Within LAK, RhSn2 (space group I4/mcm) (+2% biaxial strain in the (001) plane) is found to have a density of states within about 0.2 eV of the Fermi energy of 0.362 states/eV per atom and an average in-plane stress (σ_xx + σ_yy)/2 (tensile > 0) of 3.712 GPa. CoAlSi (space group P21/m) (at 3 GPa) was studied in LDA, where its density of states within about 0.2 eV of the Fermi energy equals 0.470 states/eV per atom. a (001)-oriented V2Pt surface (space group I4/mmm) (film 11.8 angstroms in thickness) was studied in PBEsol, where its density of states within about 0.2 eV of the Fermi energy equals 1.434 states/eV per atom. NbCu3 (space group P4/mmm) was studied in PBEsol, where its density of states within about 0.2 eV of the Fermi energy equals 0.515 states/eV per atom, its average Fermi velocity equals 5.418 10⁵ m/s, its Voigt–Reuss–Hill shear modulus equals 62.77 GPa, its VRH-averaged elastic modulus E equals 167.8 GPa, its elastic tensor component C11 equals 266.7 GPa and its elastic tensor component C12 equals 108.7 GPa. a (101)-oriented Zr4AuGa surface (space group P4/mcc) (film 4.2 angstroms in thickness) was studied in PBEsol, where its density of states within about 0.2 eV of the Fermi energy equals 1.311 states/eV per atom. Within AM05, ZnNiSb2 (space group P-3m1) (keeping the AuNiSb2 lattice) is found to have a density of states within about 0.2 eV of the Fermi energy of 0.407 states/eV per atom and an average Fermi velocity of 6.455 10⁵ m/s. LaAl3 (lanthanum trialuminide) (space group Pm-3m) was studied in vdW-DF2 (remark: doubtful), where its density of states within about 0.2 eV of the Fermi energy equals 0.579 states/eV per atom and its average Fermi velocity equals 5.026 10⁵ m/s. YAgSn (space group F-43m) was studied in PBEsol+SOC, where its density of states within about 0.2 eV of the Fermi energy equals 0.136 states/eV per atom. rocksalt indium monoselenide was studied in rVV10, where its density of states within about 0.2 eV of the Fermi energy equals 0.550 states/eV per atom and its average Fermi velocity equals 7.681 10⁵ m/s. HfZrTaS6 (space group P3m1) (at a pressure of 1 GPa) was studied in HSE06+D3(BJ), where its density of states within about 0.2 eV of the Fermi energy equals 0.206 states/eV per atom. Within WC, FePt2Rh (space group I-4m2) (at 4 GPa) is found to have a density of states within about 0.2 eV of the Fermi energy of 1.258 states/eV per atom, an average Fermi velocity of 2.647 10⁵ m/s, a spin polarization around the Fermi energy of 4.65 % and a highest spin magnetic moment among all atomic sites of 3.029 Bohr magnetons. NbVMo4 (space group Cmmm) was studied in HISS, where its density of states within about 0.2 eV of the Fermi energy equals 0.345 states/eV per atom.